monoclinic In<sub>2</sub>Ag<sub>2</sub>Te<sub>3</sub>S (C2); r2SCAN+rVV10; C<sub>46</sub> -0.3 GPa
tetragonal SnNbY (P4/nmm); DFT-r2SCAN; C<sub>11</sub> 114 GPa; C<sub>12</sub> 109 GPa; C<sub>13</sub> 60.9 GPa; C<sub>33</sub> 170 GPa; C<sub>44</sub> 51.8 GPa; C<sub>66</sub> 94.5 GPa
tetragonal AlAgSiS<sub>4</sub> (I-4); DFT-r2SCAN; C<sub>16</sub> -1.6 GPa
trigonal Zn<sub>2</sub>Cu<sub>2</sub>CaBa (P-3m1); DFT-r2SCAN; C<sub>11</sub> 68.2 GPa; C<sub>12</sub> 40.6 GPa; C<sub>13</sub> 39.0 GPa; C<sub>33</sub> 39.2 GPa; C<sub>44</sub> 9.1 GPa; C<sub>14</sub> 1.0 GPa
monoclinic Bi<sub>2</sub>Ag<sub>2</sub>BaO<sub>6</sub> (C2/m); DFT-r2SCAN; C<sub>46</sub> 0.5 GPa
tetragonal ZnAuCa<sub>6</sub> (I4/mmm); DFT-r2SCAN; C<sub>11</sub> 43.1 GPa; C<sub>12</sub> 20.1 GPa; C<sub>13</sub> 16.8 GPa; C<sub>33</sub> 40.6 GPa; C<sub>44</sub> 15.9 GPa; C<sub>66</sub> 19.7 GPa
CuPt2S4 (P2/m); DFT-r2SCAN; C<sub>44</sub> 38.3 GPa; C<sub>55</sub> 36.2 GPa; C<sub>66</sub> 50.9 GPa; C<sub>15</sub> -2.9 GPa; C<sub>25</sub> 3.3 GPa; C<sub>35</sub> 13.2 GPa
MoPd6Au (P4/mmm); DFT-r2SCAN; C<sub>11</sub> 267 GPa; C<sub>12</sub> 167 GPa; C<sub>13</sub> 156 GPa; C<sub>33</sub> 259 GPa; C<sub>44</sub> 90.5 GPa; C<sub>66</sub> 103 GPa
Zr8O3N (C2/m); DFT-r2SCAN; C<sub>44</sub> 116 GPa; C<sub>55</sub> 92.9 GPa; C<sub>66</sub> 94.4 GPa; C<sub>15</sub> -1.3 GPa; C<sub>25</sub> -32.1 GPa; C<sub>35</sub> 32.1 GPa
monoclinic RhV<sub>4</sub> (C2/m); DFT-r2SCAN; C<sub>46</sub> -11.7 GPa
CuMnGaSe3 (Cm); DFT-r2SCAN; C<sub>44</sub> 29.2 GPa; C<sub>55</sub> 25.4 GPa; C<sub>66</sub> 16.1 GPa; C<sub>15</sub> -3.1 GPa; C<sub>25</sub> -6.9 GPa; C<sub>35</sub> 9.9 GPa
orthorhombic IrRu<sub>4</sub>Y<sub>2</sub>B<sub>4</sub> (Fmmm); DFT-r2SCAN; C<sub>11</sub> 332 GPa; C<sub>12</sub> 154 GPa; C<sub>13</sub> 104 GPa; C<sub>22</sub> 308 GPa; C<sub>23</sub> 162 GPa; C<sub>33</sub> 358 GPa